Calculated properties

According to r2SCAN+rVV10 with HSE06 band edges, Fm-3m PbS(100) on Fm-3m CrN(100) has a valence offset (film less substrate) of -0.0226 eV and a conduction offset (film less substrate) of -1.20 eV.
According to r2SCAN+rVV10 with HSE06 band edges, a BaZnO2(10-10) [P3121]/BAs(111)B [F-43m] stack has a valence offset (film less substrate) of -3.19 eV and a conduction offset (film less substrate) of -0.967 eV.
According to r2SCAN+rVV10 with HSE06 band edges, P42/mnm GeO2(100) on Pnma GdAlO3(100) (remark: 4f levels left out) has a valence offset (film less substrate) of -0.178 eV and a conduction offset (film less substrate) of -3.26 eV.
According to r2SCAN+rVV10 with HSE06 band edges, a SiC2N4(100) [Pn-3m]/RuTe2(100) [Pa-3] stack has a valence offset (film less substrate) of -0.45 eV and a conduction offset (film less substrate) of 4.41 eV.
At the r2SCAN+rVV10 with HSE06 band edges level, a SrV2O6(100) [Pnma]/MoTe2(0001) [P63/mmc] stack shows a valence offset (film less substrate) of -3.45 eV and a conduction offset (film less substrate) of -0.454 eV.
According to r2SCAN+rVV10 with HSE06 band edges, a GeSe(100) [Pnma]/KErS2(10-14) [R-3m] stack (remark: 4f levels left out) has a valence offset (film less substrate) of 0.895 eV and a conduction offset (film less substrate) of -0.972 eV.
At the r2SCAN+rVV10 with HSE06 band edges level, a ZrOS(100) [P213]/MgO(100) [Fm-3m] stack shows a valence offset (film less substrate) of 1.12 eV and a conduction offset (film less substrate) of -2.09 eV.
At the r2SCAN+rVV10 with HSE06 band edges level, a BaO2(001) [I4/mmm]/SnF4(001) [I4/mmm] stack shows a valence offset (film less substrate) of 4.78 eV and a conduction offset (film less substrate) of 3.09 eV.
According to r2SCAN+rVV10 with dielectric-dependent hybrid r2SCAN band edges, a SrZrO3(101) [Pnma]/SrTiO3(100) [Pm-3m] stack, fit 2 (remark: this method missed its lab check) has a valence offset (film less substrate) of -0.76 eV and a conduction offset (film less substrate) of 1.82 eV. Experimentally, the interface of SrZrO3 with SrTiO3 has a valence band offset of 0.5 eV (SrTiO3's edge is the higher).
At the r2SCAN+rVV10 with HSE06 band edges level, a BN(0001) [P63/mmc]/RuAl2(111) [Fddd] stack shows a valence offset (film less substrate) of -3.70 eV and a conduction offset (film less substrate) of 1.22 eV.
At the r2SCAN+rVV10 with HSE06 band edges level, a Li3As(0001) [P63/mmc]/CdS(111)A [F-43m] stack shows a valence offset (film less substrate) of 1.95 eV and a conduction offset (film less substrate) of 0.919 eV.
At the r2SCAN+rVV10 with HSE06 band edges level, a BiOI(001) [P4/nmm]/SrTiO3(100) [Pm-3m] stack, fit 2 shows a valence offset (film less substrate) of 0.229 eV and a conduction offset (film less substrate) of -1.10 eV.
At the r2SCAN+rVV10 with HSE06 band edges level, P42/mnm MgF2(110) on P42/m PdS(101) shows a valence offset (film less substrate) of -4.36 eV and a conduction offset (film less substrate) of 4.39 eV.
According to r2SCAN+rVV10 with HSE06 band edges, a Sb2S3(100) [Pnma]/NaCl(100) [Fm-3m] stack has a valence offset (film less substrate) of 1.88 eV and a conduction offset (film less substrate) of -3.02 eV.
At the r2SCAN+rVV10 with HSE06 band edges level, a Ca2AsI(0001) [R-3m]/CdSe(0001)A [P63mc] stack shows a valence offset (film less substrate) of 1.59 eV and a conduction offset (film less substrate) of 2.24 eV.
According to r2SCAN+rVV10 with HSE06 band edges, a Si(110) [Fd-3m]/Cu2SiSe3(010) [Cc] stack has a valence offset (film less substrate) of 0.02 eV and a conduction offset (film less substrate) of -0.28 eV.
At the r2SCAN+rVV10 with HSE06 band edges level, P4/nmm BiOI(001) on P4/nmm LaOF(001) shows a valence offset (film less substrate) of 0.311 eV and a conduction offset (film less substrate) of -4.07 eV.
According to r2SCAN+rVV10 with HSE06 band edges, a BaSnO3(110) [Pm-3m]/ZrOS(110) [P213] stack has a valence offset (film less substrate) of -1.51 eV and a conduction offset (film less substrate) of -2.41 eV.
At the r2SCAN+rVV10 with HSE06 band edges level, a GeTe(100) [Fm-3m]/CaSe(100) [Fm-3m] stack, fit 2 shows a valence offset (film less substrate) of 1.29 eV and a conduction offset (film less substrate) of -1.28 eV.
According to r2SCAN+rVV10 with HSE06 band edges, a Cs2ZrCl6(110) [Fm-3m]/AlInAs2(100) [P-4m2] [zincblende (110)] stack has a valence offset (film less substrate) of -3.71 eV and a conduction offset (film less substrate) of -0.19 eV.
At the r2SCAN+rVV10 with HSE06 band edges level, a ZnGeP2(100) [I-42d]/ZnSiAs2(100) [I-42d] stack, fit 3 (remark: not checked against measurements) shows a valence offset (film less substrate) of -0.27 eV and a conduction offset (film less substrate) of -0.09 eV.
At the r2SCAN+rVV10 with HSE06 band edges level, a K2PtCl6(100) [Fm-3m]/K2PdCl4(001) [P4/mmm] stack shows a valence offset (film less substrate) of -0.836 eV and a conduction offset (film less substrate) of -0.960 eV.
According to r2SCAN+rVV10 with HSE06 band edges, a PbTiO3(100) [Pm-3m]/BaTiO3(100) [P4mm] stack has a valence offset (film less substrate) of 0.669 eV and a conduction offset (film less substrate) of 0.0913 eV.
According to HSE06, an AlAs(100) [F-43m]/CuBr(100) [F-43m] stack, fit 2 (remark: not checked against measurements) has a valence offset (film less substrate) of -0.40 eV and a conduction offset (film less substrate) of -0.60 eV.